Computed values

Q: What does PBEsol give for BaSrZn6In (P-3m1, No. 164) (P-3m1 ordering, 0% unlike pairs)?
A: The volume is 21 Å³/atom.

Q: What does r2SCAN+rVV10 give for PaSeBr (Pmmn)?
A: The layer spacing in the crystal is 8.33 Å and the shortest contact between layers is 3.87 Å.

Task: estimate the r2SCAN+U result for CaLaFe2O6 (P21/m, No. 11).
Answer: field gradient Vzz (Ca) -3.03 ×10²¹ V/m², field gradient's asymmetry (Ca) 0.32, quadrupole coupling size (Ca) 2.99 MHz, highest NQR line (Ca) 0.635 MHz, field gradient Vzz (La) 5.85 ×10²¹ V/m² and field gradient's asymmetry (La) 0.81

Task: estimate the r2SCAN+rVV10 result for Ta2VTe6 (C2/m, No. 12).
Answer: formation energy -0.4 eV/atom

Q: What does r2SCAN with HSE06 band edges give for an In-on-Sr antisite defect in Sr2In2O5 (C2/m, No. 12) (under the most favorable growth conditions for the defect) (remark: further charges may be stable)?
A: The formation energy with Fermi level at valence band top (charge +1) is -1.60 eV and the formation energy with Fermi level at valence band top (charge -1) is 4.66 eV.

Task: estimate the WC result for La2Cu2Au3 (C2/m, No. 12) (P = 1 GPa).
Answer: theoretical band gap 0.0 eV

Q: What does r2SCAN+rVV10 give for C10H8N2O2 (Pc, No. 7)?
A: The energy above hull is 205 meV/atom, the cohesive energy is 5.24 eV/atom and the density is 1.58 g/cm³.

Task: estimate the r²SCAN result for La5Ru2Ge (I4/mcm).
Answer: density 7.45 g/cm³

Q: What does r²SCAN give for ZnF2 (Pbcn, No. 60) (temp. 300 K)?
A: The lattice thermal conductivity (a) is 4.9 W/(m K), the lattice thermal conductivity (b) is 4.8 W/(m K) and the lattice thermal conductivity (c) is 5.6 W/(m K).

Q: What does r2SCAN+rVV10 give for CrSeS (P63mc, No. 186)?
A: The bulk modulus is 40 GPa.

Q: What does r²SCAN give for Sc8CTe4S3 (R-3m)?
A: The formation energy is -1.6 eV/atom.

Task: estimate the r2SCAN+D4 result for GaSi4Te (R3m, No. 160).
Answer: barrier to sliding 1.07 meV/Å²

Task: estimate the r2SCAN+U+rVV10 result for MoP5O15 (P21/m, No. 11).
Answer: hole density of states mass 7.2 m_e, effective density of valence states at 300 K 4.8e+20 per cm³, distance to the next valence band of its spin 0.19 eV and distance to the valence top of the other spin 0.00 eV

Task: estimate the HSE06 result for Bi2UO6 (P21/c, No. 14).
Answer: theoretical band gap 3.5 eV

Task: estimate the r2SCAN+rVV10 with HSE06 band edges result for Pm-3m CsPbF3 (110) covered by Pnma Sb2Se3 (100).
Answer: valence offset (film less substrate) -0.546 eV and conduction offset (film less substrate) -1.97 eV

Task: estimate the r²SCAN result for MgBeO2 (Pna21, No. 33).
Answer: highest polar longitudinal frequency 957 cm-1

Task: estimate the MGGAC result for Hf3TiN4Br4 (Pm, No. 6).
Answer: mean electron effective mass 1.18 m_e

Task: estimate the r²SCAN result for InIr2O6 (P21/m, No. 11).
Answer: field gradient Vzz (In) -5.16 ×10²¹ V/m², field gradient's asymmetry (In) 0.03, quadrupole coupling size (In) 96.3 MHz and highest NQR line (In) 16.1 MHz

Task: estimate the r2SCAN, of the electrons alone, at long wavelengths result for Sm3GaS6 (Cmc21, No. 36).
Answer: birefringence 0.057 and refractive index 2.449

Task: estimate the r2SCAN+U+rVV10 result for Na2Ag2MnCl6 (C2/m, No. 12).
Answer: field gradient Vzz (Mn) -1.99 ×10²¹ V/m², field gradient's asymmetry (Mn) 0.01, quadrupole coupling size (Mn) 15.9 MHz and highest NQR line (Mn) 4.77 MHz

Task: estimate the r2SCAN+U result for Li4Mn9O20 (P-1, No. 2).
Answer: theoretical least direct gap 1.98 eV

Task: estimate the r²SCAN result for Li10B14O25Cl2 (F23, No. 196) (remark: signs depend on the cell's orientation).
Answer: electrons' part of the Pockels coefficient (r41) 0.05 pm/V

Q: What does r²SCAN give for TiMo (Cmmm, No. 65)?
A: The magnetisation is 0.16 T and the spin polarisation at Fermi level is 15 %.

Q: What does r2SCAN+rVV10 give for monolayer PdSe2 on CuZn(110) (remark: the sheet didn't stay whole)?
A: The unrelaxed work of separation is 2.47 J/m², the spacing is 2.11 Å, the work function of the contact is 4.82 eV and the change of vacuum level on adding the sheet is 0.178 eV.